- Ru2Cr2Ti2ZrHf (space group P-4m2): PBEsol+DMFT Sommerfeld constant 53.504 mJ/(mol K²)
- A15 PdV3 (space group Pm-3n): PBEsol+DMFT Sommerfeld constant 26.996 mJ/(mol K²)
- GaRuSr2 (space group R3m), (0001)-plane biaxial strain: +1.5%, cell clamped out of plane: PBEsol+DMFT Sommerfeld constant 10.652 mJ/(mol K²)
- Ni8N (space group Fm-3m): PBEsol+DMFT Sommerfeld constant 87.813 mJ/(mol K²)
- RhIrBaB2 (space group F222): PBEsol+DMFT Sommerfeld constant 3.070 mJ/(mol K²)
- Zn2Ni6Pt (100) surface (space group C2/m), 7.6 Å thick film: PBEsol+DMFT Sommerfeld constant 162.18 mJ/(mol K²)
- V2O3 (space group C2/m): PBEsol+DMFT Sommerfeld constant 51.70 mJ/(mol K²)
- Ni2Cu3In5 (space group P3m1): PBEsol+DMFT Sommerfeld constant 13.73 mJ/(mol K²)